When Hg3PI3 (space group Pm, monoclinic) is calculated with r2SCAN+rVV10, the per-atom electron population of the occupied Hg(5d) states is 9.9, the occupied Hg 5d band center relative to the valence band maximum is -6.37 eV, the per-atom electron population of the occupied P(3p) states is 4.1, the occupied P 3p band center relative to the valence band maximum is -2.65 eV, the per-atom electron population of the occupied I(5p) states is 5.5 and the occupied I 5p band center relative to the valence band maximum is -1.60 eV.
We ran r2SCAN on CdHPO3 (space group R-3) and found that its per-atom electron population of the occupied Cd(4d) states is 10, its occupied Cd 4d band center relative to the valence band maximum is -5.88 eV, its per-atom electron population of the occupied H(1s) states is 1.1, its occupied H 1s band center relative to the valence band maximum is -3.91 eV, its per-atom electron population of the occupied P(3p) states is 1.4 and its occupied P 3p band center relative to the valence band maximum is -5.14 eV.
We ran HSE06 on La2MoO5 (space group I4/m, tetragonal) and found that its ε∞ is 5.02, its refractive index n is 2.24, its double refraction is 0.300, its optical reflectivity at photon energies below Eg is 0.147 and its electronic polarisability is 16.7 Å³ per formula unit.
When V2Pt2Se5Te3 (space group P3m1, trigonal) is calculated with rev-vdW-DF2, the formation energy is -0.42 eV/atom.
When the (110) surface of MgZr2Pt (space group P4mm) (4.7 Å film) is calculated with mBEEF (remark: doubtful: it includes the strain energy of another functional's geometry), the surface energy per unit area is 1.41 J/m2.
When Hg8Bi(1-11) (space group P-1, triclinic) is calculated with r2SCAN+rVV10, the surface energy per unit area is 0.52 J/m2.
We ran r2SCAN on CaP4(001) (space group P2_1/c, monoclinic) (top layer a half layer of Ca, then P, from the bulk band edges) and found that its surface ionization potential (IP) is 3.56 eV.
When SrMgNi(PO4)2 (space group P-1, triclinic) is calculated with HSE06, the computed Eg (direct) is 5.41 eV.
We ran r2SCAN on SrC2O2N2 (space group R3c) and found that its wavenumber of the most intense Raman band is 134 cm^-1, its percent of the area under the Raman spectrum due to the strongest band is 27, its scattering efficiency per unit path length and solid angle of the strongest Raman peak is 62 ×10⁻⁹ per cm per sr, its combined scattering efficiency of all Raman-active modes is 240 ×10⁻⁹ per cm per sr and its directionally averaged high-frequency permittivity is 3.01.
We ran r2SCAN on Zr4BN(010) (space group Cmmm, orthorhombic) and found that its work function is 3.03 eV.
When alpha-ZnP2O6 (at 300 K) is calculated with r2SCAN, the frequency at 50% cumulative lattice thermal conductivity is 88 cm^-1 and the frequency at 90% cumulative lattice thermal conductivity is 475 cm^-1.
When SrGa2As2 (space group P2/m, monoclinic) (temperature: 300, bands: hse06, carriers: electrons, doping: 18) is calculated with r2SCAN's bands fitted to HSE06's (with spin-orbit coupling), the E_CBM − E_VBM of the bands used (HSE06+SOC) is 0.83 eV.
When CaTi2SnO6 (space group Amm2) is calculated with r2SCAN, the energy above the hull (EAH) is 39 meV atom⁻¹, the cohesive energy is 6.14 eV/atom, the crystal density is 4.54 g cm⁻³ and the ΔHf (incl. SOC) is -2.966 eV/atom.
We ran r2SCAN on Cs2U2O7 (space group C2/m, monoclinic) and found that its bulk elastic modulus is 54 GPa.
We ran PBEsol on Ir2AuZn3 (space group P4/mmm, tetragonal) and found that its density of states within about 0.2 eV of the Fermi energy is 0.297 states/eV per atom, its polycrystalline shear modulus in the Voigt-Reuss-Hill approximation is 67.53 GPa, its E_VRH is 181.9 GPa, its c11 is 239.6 GPa, its c12 is 185.3 GPa and its c13 is 162.9 GPa.
We ran optB88-vdW on a neutral Se vacancy (site 4 of 4) in Zr5S2Se8 (space group C2/m) (30-atom cell, from the pure elements) (remark: doubtful: it includes the strain energy of another functional's geometry) and found that its formation energy E_f is 3.20 eV.
When Fe2O(BO3) (space group Pmc2_1, orthorhombic) is calculated with r2SCAN+U, the average QTAIM atomic volume of Fe is 8.5 Å³, the average QTAIM atomic volume of B is 1.6 Å³ and the average QTAIM atomic volume of O is 12.6 Å³.
We ran r2SCAN+U on MnOF2 (space group P2_1/c, monoclinic) and found that its centroid of the phonon DOS is 280 cm^-1, its Debye temperature from the mean lattice vibrational frequency is 537 K, its maximum phonon gap is 818 cm^-1, its vibrational zero-point energy is 52.1 meV atom⁻¹ and its specific heat at constant volume at 298 K is 0.777 J/(g K).
When Co8Ir (space group I4/mmm) is calculated with r2SCAN, the reflectivity for light of wavelength 450 nm is 57 %, the reflectivity for light of wavelength 550 nm is 65 %, the reflectivity for light of wavelength 633 nm is 64 % and the reflectivity for light of wavelength 650 nm is 64 %.
When Ga15PbSnSb15 (space group R3m, rhombohedral) is calculated with r2SCAN+rVV10, the crystal density is 5.71 g cm⁻³, the E_compound − E_competing phases is 25 meV atom⁻¹ and the cohesive energy is 3.09 eV/atom.
We ran r2SCAN+rVV10 with HSE06 band edges on In2O3(01−12) (corundum structure) with a Ni(001) overlayer and found that its Schottky barrier to the conduction band is -0.109 eV.
We ran r2SCAN+rVV10 shifted to the HSE06 gap on K2La2PaS6 (space group C2/m) and found that its computed energy difference ΔE (absorption onset minus band gap) is 0.03 eV, its direct absorption edge (α = 10 μm⁻¹) is 2.14 eV, its absorption coefficient at 589 nm from direct transitions is 5.5 per μm and its ideal solar cell efficiency for a 0.5 μm thick absorber with direct absorption only is 18.0 %.
We ran r2SCAN on NiCuZn5 (space group P4/mmm, tetragonal) (remark: metallic, and in good metals electrons carry most of the heat) and found that its bulk/shear modulus ratio is 3.97, its speed of longitudinal sound waves is 4.39 km/s, its sound velocity vT (shear mode) is 1.91 km/s, its average speed of sound is 2.15 km/s, its Debye temperature (ΘD) is 267 K and its minimum lattice contribution to the thermal conductivity is 0.79 W/m-K.
We ran r2SCAN on CaScGa2Al2 (space group P-3m1, trigonal) and found that its per-atom electron population of the occupied Sc(3d) states is 2.0, its occupied Sc 3d band centre relative to EF is -2.09 eV, its per-atom electron population of the occupied Ga(4s) states is 1.1, its occupied Ga 4s band centre relative to EF is -7.22 eV, its per-atom electron population of the occupied Ga(4p) states is 2.7 and its occupied Ga 4p band centre relative to EF is -2.99 eV.
When GeSb2Te4(0001) on a B(10-11) substrate is calculated with r2SCAN+rVV10, the shortest distance across the interface is 2.29 Å.
When Ti4V3Cr5 (space group Amm2, orthorhombic) is calculated with r2SCAN (remark: metallic, and in good metals electrons carry most of the heat), the bulk/shear modulus ratio is 3.36, the speed of longitudinal sound waves is 5.50 km/s, the sound velocity vT (shear mode) is 2.54 km/s, the average speed of sound is 2.86 km/s, the Debye temperature (ΘD) is 355 K and the minimum lattice contribution to the thermal conductivity is 1.0 W/m-K.
We ran r2SCAN on BaMgAl (space group I4/mmm, tetragonal) and found that its hyperbolic bandwidth is 0.00 eV and its mean interband ε″ (800–2500 nm) is 24.
We ran r2SCAN on HfRhPtCu (space group Pmmm) and found that its N_5d(EF) of Hf in states/(eV·Hf atom) is 0.17, its N_4d(EF) of Rh in states/(eV·Rh atom) is 0.051, its N_5d(EF) of Pt in states/(eV·Pt atom) is 0.053 and its N_3d(EF) of Cu in states/(eV·Cu atom) is 0.066.
We ran PBEsol on HfPdSi (space group Pnma, orthorhombic) and found that its polycrystalline shear modulus in the Voigt-Reuss-Hill approximation is 102.4 GPa, its E_VRH is 259.6 GPa, its isotropic Poisson ratio (VRH) is 0.267, its longitudinal wave velocity of the polycrystalline aggregate is 5.412 km/s, its transverse wave speed cT in a polycrystalline solid is 3.050 km/s and its elastic Debye temperature θD is 403.1 K.
When WC-type ZrS (+1% biaxial strain in the (10-10) plane) is calculated with PET-OMAD-S (machine-learned potential) (remark: without LO-TO splitting), the ω_max(Γ) is 323 cm^-1.
When Tutton's salt (NH4)2Mg(SO4)2·6H2O is calculated with r2SCAN+rVV10 shifted to the HSE06 gap, the refractive index along the a axis at 589 nm is 1.49, the RI at 589 nm (along b) is 1.50 and the n(589 nm, E ⊥ ab) is 1.50. When (NH4)2Mg(SO4)2·6H2O (P21/c) is measured, the refractive index is 1.473 (boussingaultite, at 589 nm, middle principal value).
We ran r2SCAN on AlBiS (space group Pnma, orthorhombic) and found that its V/N is 26.9 A^3/atom.